La3BiS6 (R-3), at 600 K / r2SCAN+rVV10 / grain-interior phonon thermal conductivity parallel to a at 100 nm grain size: 1.1 W m-1 K-1 / lattice thermal conductivity along the b axis within a single 100 nm grain: 1.1 W m-1 K-1 / grain-interior phonon thermal conductivity parallel to c at 100 nm grain size: 0.96 W m-1 K-1
In2SnTe (I-42d) / the study of doping limits (r2SCAN+rVV10, against HSE06's band edges) / n-type Fermi-level pinning position below the conduction band edge: -0.421 eV / lowest Fermi level attainable by p-type doping, referenced to the VBM: 0.09 eV
Ca5Ag2Ga (I4/mcm) / r²SCAN / number of electrons in occupied 4d states per Ag atom: 9.9 / centroid of the occupied Ag 4d PDOS (EF = 0): -5.20 eV / number of electrons in occupied 4s states per Ga atom: 1.7 / centroid of the occupied Ga 4s PDOS (EF = 0): -5.74 eV / number of electrons in occupied 4p states per Ga atom: 3.6 / centroid of the occupied Ga 4p PDOS (EF = 0): -1.14 eV
Cs2Cu2MnCl6 (C2/m) / r2SCAN+U+rVV10 shifted to the HSE06 gap / energy at which direct absorption first reaches 1 per micrometre: 3.53 eV / calculated excess of the optical onset over the energy gap: 0.23 eV / energy at which direct absorption first reaches 10 per micrometre: 4.35 eV / absorption coefficient at 589 nm from direct transitions: 0.00 per μm / ideal PCE at 0.5 μm absorber thickness (direct transitions only): 1.0 %